With r2SCAN meta-GGA, we obtain for Zr<sub>2</sub>PtRu<sub>3</sub>Si<sub>4</sub> [#115] a cell volume (10 atoms) of 156.7 Å³. Calculations on LiMnAs [#129] with SevenNet-l3i5 (machine-learned potential) yield a unit cell volume (Z = 2) of 93.78 Å³. With r2SCAN+rVV10, we obtain for AgCuGa<sub>2</sub>Te<sub>2</sub>Se<sub>2</sub> [#5] a unit cell volume (16 atoms) of 410.4 Å³ and a volume per atom of 25.65 Å³. Calculations on Na<sub>3</sub>Y<sub>2</sub>ScS<sub>6</sub> [#12] with r2SCAN meta-GGA yield a unit cell volume (24 atoms) of 523.7 Å³. With GGA-PBE, we obtain for Cs<sub>2</sub>KRbS<sub>6</sub> [#8] a unit-cell volume (20 atoms) of 668.4 Å³ and a volume per atom of 33.42 Å³. With PET-OMat-S (machine-learned potential), we obtain for Ag<sub>2</sub>CdI<sub>4</sub> (silver tetraiodocadmate) [#121] a unit cell volume of 567.5 Å³ and a number of atoms in the cell of 14. Calculations on TiZrBi [I4/mmm] with TM yield a unit cell volume (Z = 4) of 262.5 Å³. Calculations on Ti2TaNbGe2 [P-4m2] with MS1 yield a cell volume of 101.4 Å³ and a number of formula units Z of 1. Calculations on Rb<sub>2</sub>P<sub>3</sub>N<sub>3</sub> [#69] with BEEF-vdW yield a volume of the unit cell of 896.8 Å³ and a number of formula units Z of 4. Calculations on PdNiGe2 [Pmn21] with GGA-PBE yield a cell volume of 122.0 Å³ and a number of formula units Z of 2. Calculations on Fe6Co4NiPd [I4/mmm] with PET-OMat-S (machine-learned potential) yield a volume of the unit cell of 285.2 Å³ and a number of atoms in the cell of 24. Calculations on Y2NiSiO6 [Pca21] with r2SCAN+U yield a cell volume V (40 atoms) of 482.4 Å³ and a volume per atom of 12.06 Å³. Calculations on Zr2Sn [I4/mmm] with r2SCAN+rVV10 yield a volume of the unit cell of 133.9 Å³, a number of formula units Z of 2 and a volume per atom of 22.32 Å³. Calculations on tetragonal silver indium disulfide with CHGNet 0.3.0 (machine-learned potential) yield a unit cell volume of 404.2 Å³ and a number of formula units Z of 4. Calculations on Ba<sub>2</sub>V<sub>2</sub>Te<sub>2</sub>O<sub>11</sub> [#11] with LAK yield a unit-cell volume of 567.5 Å³ and a number of formula units Z of 2. With GGA-PBE, we obtain for Mg4SnGeSi2N8 [P1] a conventional cell volume of 190.9 Å³, a number of formula units Z of 1 and a volume per atom of 11.93 Å³. With r2SCAN meta-GGA, we obtain for YbMgNiH<sub>4</sub> [#198] a cell volume (Z = 4) of 288.7 Å³ and a volume per atom of 10.31 Å³. With PET-OMat-S (machine-learned potential), we obtain for PtNiSi<sub>2</sub> [#26] a conventional cell volume (8 atoms) of 109.6 Å³ and a volume per atom of 13.70 Å³. Calculations on Ba<sub>4</sub>HfSnNb<sub>2</sub>O<sub>12</sub> [#123] with GGA-PBEsol yield a volume of the conventional unit cell (20 atoms) of 278.7 Å³. Calculations on CaYPt<sub>2</sub> [#38] with r2SCAN meta-GGA yield a cell volume V of 178.9 Å³ and a number of atoms in the cell of 8. With GGA-PBEsol, we obtain for LaCoAs [I41md] a unit cell volume of 235.7 Å³ and a number of atoms in the cell of 12. With PET-OMAD-S+D3(BJ) (machine-learned potential), we obtain for Al<sub>8</sub>Se<sub>7</sub>S [#6] a conventional cell volume (16 atoms) of 366.8 Å³. Calculations on AlB<sub>2</sub>N<sub>2</sub>P [#156] with r2SCAN meta-GGA yield a volume of the conventional unit cell of 56.53 Å³ and a number of atoms in the cell of 6. Calculations on Li<sub>4</sub>Ni<sub>3</sub>O<sub>6</sub> [#12] with r2SCAN meta-GGA yield a unit-cell volume of 227.2 Å³ and a number of formula units Z of 2. Calculations on KNaH2Se2 [Pm] with GGA-PBE yield a unit cell volume (6 atoms) of 145.6 Å³. Calculations on CoAu2CuGe2 [Immm] with GGA-PBEsol yield a unit cell volume of 179.6 Å³ and a number of atoms in the cell of 12. Calculations on Sc<sub>6</sub>TaTe<sub>7</sub>I<sub>7</sub> [#143] with r2SCAN+D4 yield a unit-cell volume (Z = 3) of 2092 Å³. With PET-MAD-S 1.6 (machine-learned potential), we obtain for CuPt-ordered InGaSb<sub>2</sub> [#160] a unit cell volume (hexagonal axes, 12 atoms) of 384.2 Å³ and a volume per atom of 32.01 Å³. Calculations on Ba<sub>3</sub>Au<sub>2</sub>O<sub>6</sub> [#12] with r2SCAN meta-GGA yield a conventional cell volume (22 atoms) of 460.7 Å³ and a volume per atom of 20.94 Å³. With r2SCAN meta-GGA, we obtain for MgZn<sub>2</sub>S<sub>2</sub>Te [#156] a conventional cell volume of 140.9 Å³ and a number of formula units Z of 1. Calculations on TiIn2 [Cmmm] with r2SCAN meta-GGA yield a conventional cell volume (12 atoms) of 242.9 Å³. Calculations on HfZr3C4 [C2/m] with GGA-PBE yield a conventional cell volume of 206.9 Å³ and a number of atoms in the cell of 16.